First-principles data

## Ta2Pt9Ni (P4/mmm)
SevenNet-0 (machine-learned potential) results
bulk elastic modulus: 237 GPa

## intermetallic Ta3Fe8In (P3m1, trigonal)
DFT (r2SCAN) results
bulk elastic modulus: 175 GPa

## Ir2PtAl3 (P4/mmm)
rev-vdW-DF2 results
bulk elastic modulus: 218 GPa

## Cu11Sb3 (copper antimonide) (Amm2, orthorhombic)
DFT (r2SCAN) results
bulk elastic modulus: 119 GPa

## Cs2CeS3 (cesium cerium sulfide) (Cmcm, orthorhombic)
r2SCAN+rVV10 results
bulk elastic modulus: 22 GPa

## EuPdZn (Pnma)
DFT (r2SCAN) results
bulk elastic modulus: 69 GPa

## BaFeNiAs2 (I-4m2)
DFT (r2SCAN) results
bulk elastic modulus: 67 GPa

## Nb2S (niobium sulfide) (C2/m, monoclinic)
DFT (r2SCAN) results
bulk elastic modulus: 139 GPa

## MoSi2 (molybdenum silicide) (Pnma, orthorhombic)
DFT (r2SCAN) results
bulk elastic modulus: 204 GPa
lab value: MoSi2 (I4/mmm): bulk modulus 210 GPa

## intermetallic LaPtIn (P-62m, hexagonal)
DFT (r2SCAN) results
bulk elastic modulus: 94 GPa

## Y2BiThO4 (yttrium bismuth thorium oxide) (P4/mmm, tetragonal)
DFT (r2SCAN) results
bulk elastic modulus: 96 GPa

## MnRh2Cu (P4/mmm)
DFT (r2SCAN) results
bulk elastic modulus: 189 GPa

## In2AlAs3 (indium aluminum arsenide) (Cc, monoclinic)
r2SCAN+rVV10 results
bulk elastic modulus: 66 GPa

## Ti2Nb3Co4CuGe5 (C2)
DFT (r2SCAN) results
bulk elastic modulus: 176 GPa

## intermetallic Cu2Au6Al (Fmmm, orthorhombic)
DFT (r2SCAN) results
bulk elastic modulus: 148 GPa

## ScVB4 (P6/mmm)
DFT (r2SCAN) results
bulk elastic modulus: 240 GPa